{"compound": "chalcopyrite TlCuTe2", "method": "DFT (r2SCAN)", "unit cell volume (16 atoms) [Å³]": 503.0}
{"compound": "SbIr7", "space_group": "Fm-3m, cubic", "method": "DFT (r2SCAN)", "unit cell volume (32 atoms) [Å³]": 474.1}
{"compound": "Sr3Mg8Mn(PO4)8", "space_group": "P-3", "method": "PBE0", "unit cell volume (Z = 1) [Å³]": 701.5}
{"compound": "Ga3InBa", "space_group": "I-4m2, tetragonal", "method": "DFT (r2SCAN)", "unit cell volume (Z = 2) [Å³]": 242.0}
{"compound": "BeK4P2", "space_group": "R-3m, rhombohedral", "method": "DFT (PBEsol)", "unit cell volume (hexagonal axes) [Å³]": 658.3, "number of formula units Z": 3}
{"compound": "InCsSe2", "space_group": "C2/c, monoclinic", "method": "r2SCAN+D4", "unit cell volume (16 atoms) [Å³]": 598.9}
{"compound": "TaWSi2", "space_group": "Amm2", "method": "PET-OMat-S (machine-learned potential)", "unit cell volume [Å³]": 119.5, "number of atoms in the cell": 8, "volume per atom [Å³]": 14.94}
{"compound": "InNb4Te8", "space_group": "Imm2", "method": "r2SCAN+rVV10", "unit cell volume [Å³]": 726.7, "number of atoms in the cell": 26, "volume per atom [Å³]": 27.95}
{"compound": "ReCs2FBr5", "space_group": "I4mm, tetragonal", "method": "r2SCAN+D3(BJ)", "remark": "not the ground state", "unit cell volume [Å³]": 596.1, "number of atoms in the cell": 18}
{"compound": "ordered SrPbSi0.5Ge0.5", "space_group": "Pmn21, orthorhombic", "method": "DFT (PBEsol)", "unit cell volume (12 atoms) [Å³]": 337.5}
{"compound": "V2TaC", "space_group": "Cmcm, orthorhombic", "method": "DFT (r2SCAN)", "unit cell volume [Å³]": 188.5, "number of formula units Z": 4, "volume per atom [Å³]": 11.78}
{"compound": "Cd4S3Se", "space_group": "P3m1, trigonal", "method": "PET-OMat-S (machine-learned potential)", "unit cell volume [Å³]": 216.4, "number of formula units Z": 1}
{"compound": "AuRbI2Br", "space_group": "P-1, triclinic", "method": "DFT (PBEsol)", "unit cell volume (Z = 2) [Å³]": 369.7}
{"compound": "Nb12Li7N24", "space_group": "P-1, triclinic", "method": "DFT (r2SCAN)", "unit cell volume [Å³]": 520.1, "number of formula units Z": 1}
{"compound": "Ag3Au3O4", "space_group": "R-3m", "method": "PET-OMat-S (machine-learned potential)", "unit cell volume (hexagonal axes, Z = 3) [Å³]": 524.6}
{"compound": "Rh2Ti5Ta", "space_group": "P-4m2, tetragonal", "method": "DFT (PBEsol)", "unit cell volume (8 atoms) [Å³]": 123.6}
{"compound": "AgBaSeF", "space_group": "P4/nmm, tetragonal", "method": "revPBE0", "unit cell volume (8 atoms) [Å³]": 185.7}
{"compound": "GaKSi", "space_group": "P-6m2, hexagonal", "method": "DFT (r2SCAN)", "unit cell volume (3 atoms) [Å³]": 81.10}
{"compound": "Cu3GaO3", "space_group": "R32", "method": "DFT (PBEsol)", "unit cell volume (hexagonal axes, 21 atoms) [Å³]": 239.0}
{"compound": "HfZrS2Se2", "space_group": "C2/m", "method": "MACE-MPA-0+D3(BJ) (machine-learned potential)", "unit cell volume [Å³]": 274.6, "number of formula units Z": 2, "volume per atom [Å³]": 22.88}
{"compound": "C7H9N", "space_group": "Fdd2, orthorhombic", "method": "rVV10", "unit cell volume (Z = 8) [Å³]": 1214, "volume per atom [Å³]": 8.929}
{"compound": "Al2Cu3Ag2", "space_group": "C2/m, monoclinic", "method": "DFT (r2SCAN)", "unit cell volume (14 atoms) [Å³]": 195.3}
{"compound": "Ti2FeCo", "space_group": "P4/mmm", "method": "EAM (force field)", "unit cell volume (Z = 1) [Å³]": 56.43, "volume per atom [Å³]": 14.11}
{"compound": "Ga2Cu3Pd3", "space_group": "Pmmm, orthorhombic", "method": "DFT (PBEsol)", "unit cell volume (Z = 1) [Å³]": 105.6}